Computed values

We ran PET-MAD-S 1.6+D3(BJ) (machine-learned potential) on At2Ca2ClF (space group #115) and found that its cell volume V (6 atoms) is 172.8 Å³.

We ran GGA-PBEsol on delafossite CoO2Pt and found that its cell volume (hexagonal axes, 12 atoms) is 121.0 Å³.

When CaIn5Ni (space group #123) is calculated with r²SCAN, the volume of the unit cell (Z = 1) is 158.8 Å³.

When CaFe2O24P5SSb2 (space group #1) is calculated with r²SCAN+U, the volume of the unit cell (Z = 1) is 448.4 Å³.

We ran HSE on CGaLa2Ni (space group #123) and found that its cell volume V is 106.6 Å³ and its number of atoms in the cell is 5.

We ran LDA on BiSb (space group #160) and found that its unit cell volume (hexagonal axes) is 189.8 Å³, its number of atoms in the cell is 6 and its volume per atom is 31.63 Å³.

When ordered Rb3P0.5As0.5 (space group #187) is calculated with PET-OMat-S (machine-learned potential), the cell volume V (8 atoms) is 349.7 Å³.

When Cr2O6V (space group #33) is calculated with r²SCANh, the unit-cell volume is 346.0 Å³ and the number of formula units Z is 4.

We ran SCAN+rVV10 on TaAu (space group Cmme) and found that its unit cell volume (Z = 4) is 136.2 Å³.

When ZnGeSe2 (space group P3m1) is calculated with r²SCAN+rVV10, the unit cell volume is 92.48 Å³ and the number of formula units Z is 1.

When Al2InSc (space group #123) is calculated with r²SCAN, the volume of the conventional unit cell (4 atoms) is 75.16 Å³.

When As2Ga3P (space group #44) is calculated with PET-OMat-S (machine-learned potential), the volume of the unit cell (12 atoms) is 273.4 Å³.

We ran LDA on Al2B3N4P (space group #44) and found that its unit cell volume (20 atoms) is 171.6 Å³.

When C2HfN4 (space group #60) is calculated with r²SCAN, the unit cell volume (Z = 4) is 452.2 Å³ and the volume per atom is 16.15 Å³.

We ran r²SCAN+rVV10 on CdO2Sn (space group #187) and found that its unit-cell volume (8 atoms) is 134.0 Å³ and its volume per atom is 16.75 Å³.

We ran r²SCAN on AgIO4 (space group I41/a) and found that its unit cell volume is 341.0 Å³, its number of formula units Z is 4 and its volume per atom is 14.21 Å³.